{"compound": "Ir8Cu", "space_group": "I4/mmm", "method": "r²SCAN", "ρλ along the worst axis [×10⁻¹⁶ Ω m²]": 8.98}
{"compound": "BaHfSe3", "space_group": "Pnma", "system": "(102) slab", "method": "r2SCAN+rVV10", "specific surface energy [J/m2]": 0.59}
{"compound": "Ba3OS2", "space_group": "P-3m1", "method": "HSE06", "calculated minimum direct energy gap [eV]": 3.202}
{"compound": "TiTa6Mo5", "space_group": "Cmmm", "method": "r²SCAN", "EFG Vzz (Ti) [×10²¹ V/m²]": 0.32, "titanium electric field gradient (EFG) asymmetry parameter": 0.34, "size of the Ti NMR quadrupolar coupling CQ [MHz]": 1.90, "highest-frequency Ti NQR line [MHz]": 0.402}
{"compound": "6H-SiC", "system": "F on the C site (site 1 of 3), 1 in 24", "method": "r2SCAN+D3(BJ)-ATM", "remark": "doubtful", "net μ_spin per cell [Bohr magnetons]": 0.262, "largest on-site spin moment [Bohr magnetons]": 0.008}
{"compound": "K3Sm2AcTe6", "space_group": "C2/m", "method": "r2SCAN+rVV10", "me* (DOS) [m₀]": 1.2, "effective conduction band density of states (300 K) [per cm³]": 3.2e+19, "energy offset of the second conduction band from the first [eV]": 0.26, "hole effective mass mp* [m₀]": 0.66, "valence band DOS mass [m₀]": 1.1, "300 K effective density of valence-band states NV [per cm³]": 2.9e+19}
{"compound": "TiTe2", "space_group": "R-3m", "method": "r2SCAN+rVV10", "remark": "metallic, and in good metals electrons carry most of the heat", "electronic thermal conductivity at 300 K from the Wiedemann–Franz law (r2SCAN) [W/(m K)]": 8.1, "ratio of bulk to shear moduli (K/G)": 1.91, "vl [km s⁻¹]": 2.83, "transverse speed of sound [km s⁻¹]": 1.57, "average sound speed v_avg [km s⁻¹]": 1.75, "Debye temperature TD [K]": 171, "glass limit of κ_lat [W/(m K)]": 0.36}
{"compound": "a-(BaO)0.438(ZrO2)0.379(La2O3)0.183", "method": "r2SCAN+rVV10", "remark": "a learned potential made the glass; this method failed its lab check; its conductivities tend to be low", "harmonic Allen-Feldman heat conductivity at 300 K [W/(m K)]": 0.619, "thermal diffusivity α at 300 K [mm²/s]": 0.314}
{"compound": "Sr2ScGaO5", "space_group": "Ima2", "system": "N on O's site, site 4b at 0.25 0.66 0.34, in the growth that favours it most", "method": "r2SCAN with HSE06 band edges", "defect formation enthalpy with the Fermi energy at midgap [eV]": 1.45}
{"compound": "Y2MgMnC", "space_group": "P4/mmm", "method": "r²SCAN", "plasma frequency [eV]": 2.10, "root mean square (RMS) electron velocity on the Fermi surface [×10⁵ m/s]": 2.77, "product of electrical resistivity ρ and carrier mean free path λ [×10⁻¹⁶ Ω m²]": 37.0, "plasma frequency along the direction where it is lowest [eV]": 1.89, "largest intraband plasma frequency [eV]": 2.19, "resistivity–mean free path product along the best axis [×10⁻¹⁶ Ω m²]": 34.2}
{"compound": "BaSrAgBi", "space_group": "F-43m", "system": "at 300 K", "method": "r2SCAN+rVV10", "median mean free path of heat-carrying phonons [nm]": 6.4, "median velocity of the phonons responsible for heat conduction [km s⁻¹]": 1.3, "median heat-carrier lifetime [ps]": 5.2}
{"compound": "CuBiW2O8", "space_group": "P1", "system": "+1% biaxial strain in the (001) plane", "method": "PBEsol", "remark": "without LO-TO splitting", "top zone-centre optical mode [cm^-1]": 871}
{"compound": "MgCd4S3Te2", "space_group": "R3m", "system": "+1.5% uniaxial strain along [0001]", "method": "LDA", "remark": "doubtful: the gap is so narrow that the bands may be crossed or inverted", "calculated minimum direct energy gap [eV]": 0.034}
{"compound": "Sc8Ru2Ga", "space_group": "Imm2", "system": "(011) surface, ending in ScRu over Sc", "method": "r²SCAN", "work function [eV]": 3.51}
{"compound": "pseudobrookite-type Ga2TiO5", "system": "(010) slab", "method": "r²SCAN", "specific surface energy [J/m2]": 1.05}
{"compound": "Ag2CdSiTe2Se2", "space_group": "C2", "system": "(100) surface", "method": "r2SCAN+rVV10", "VBM depth below vacuum [eV]": 5.00}
{"compound": "Rb2PtSe2", "space_group": "Immm", "method": "r2SCAN+rVV10", "44 component of the elastic stiffness tensor in Voigt notation [GPa]": 16.2, "55 component of the elastic stiffness tensor in Voigt notation [GPa]": 7.4, "66 component of the elastic stiffness tensor in Voigt notation [GPa]": 26.6}
{"compound": "Y3Fe4GaO12", "space_group": "I-42d", "method": "r2SCAN+U", "calculated bandgap [eV]": 2.60}
{"compound": "AlInN2(010) [wurtzite (10-10)] covered by aluminum nitride (11-20)", "method": "r2SCAN+rVV10", "separation work [J/m2]": 1.86, "shortest nearest-neighbour distance across the interface [Å]": 1.62, "interfacial dipole shift [eV]": -0.158}
{"compound": "RbAcTa2O7", "space_group": "P4/mmm", "method": "r²SCAN", "m* of holes parallel to the (001) plane [m₀]": 1.6}
{"compound": "Na5PuO6", "space_group": "C2/m", "system": "P substituting for O (site 1 of 2), 1 in 18", "method": "rVV10+U", "net μ_spin per cell [Bohr magnetons]": 4, "largest on-site spin moment [Bohr magnetons]": 1.645}
{"compound": "murashkoite (FeP)", "method": "r²SCAN", "EFG Vzz (Fe) [×10²¹ V/m²]": 3.80, "iron electric field gradient (EFG) asymmetry parameter": 0.76, "EFG Vzz (P) [×10²¹ V/m²]": -4.97, "phosphorus electric field gradient (EFG) asymmetry parameter": 0.22}
{"compound": "BaMg3Sn2", "space_group": "C2/m", "system": "at 300 K", "method": "r²SCAN", "remark": "metallic, and in good metals electrons carry most of the heat; the lattice part leaves out scattering by electrons, so may be too high", "κL along a [W/(m K)]": 1.9, "κL along b [W/(m K)]": 2.5, "κph ∥ c [W/(m K)]": 1.6}
{"compound": "Dy4B4O11F2", "space_group": "C2/c", "system": "(20-1) slab, terminated by BOF over O", "method": "r²SCAN", "remark": "4f levels left out", "filled surface-state position with respect to the VB maximum [eV]": 0.62, "empty surface state depth below EC [eV]": 0.66, "scalar surface stress ½ Tr f (positive if tensile) [N/m]": -0.5}